When monoclinic Sr2La2CuMnO8 (space group C2/m) is calculated with r2SCAN+U, the shear modulus is 77.0 GPa, the Young's modulus is 196 GPa, the Poisson ratio is 0.27, the density is 6.26 g/cm³, the hydrostatic bulk modulus is 143 GPa and the universal anisotropy index is 0.08. When tetragonal Y2ScPt9 (space group P4/mmm) is calculated with r2SCAN meta-GGA, the resistivity times mean free path along worst axis is 13.2 ×10⁻¹⁶ Ω m². When monoclinic CsKSiSeS2 (space group C2/m) is calculated with r2SCAN+rVV10, the nearest neighbours (Si–S) is 2.08 Å, the nearest neighbours (Si–Se) is 2.22 Å, the nearest neighbours (K–S) is 3.17 Å and the nearest neighbours (Cs–S) is 3.51 Å. We ran HSE06+BSE on rhombohedral Cs2SnTeO6 (space group R3) and found that its binding energy of the lowest direct exciton is 0.920 eV and its refractive index at 589 nm with excitons is 1.894. When amorphous Ta0.7Ca0.3O1.49N0.37 on GaN is calculated with r2SCAN meta-GGA (remark: a learned potential made the glass), the insulator density is 6.514 g/cm³ and the insulator's optical permittivity is 4.153. When triclinic C14H10In2Cl4O4 (space group P-1) is calculated with vdW-DF3-opt2, the computed smallest direct gap is 3.012 eV. We ran evGW0@r2SCAN on monoclinic AgZnGaS3 (space group Cm) and found that its computed band gap is 2.14 eV. When tetragonal Ba2ZnSe2F2 (space group P-4m2) is calculated with r2SCAN meta-GGA, the mean Bader basin volume (Ba) is 24.6 Å³, the mean Bader basin volume (Zn) is 14.9 Å³, the mean Bader basin volume (Se) is 35.3 Å³ and the mean Bader basin volume (F) is 14.8 Å³.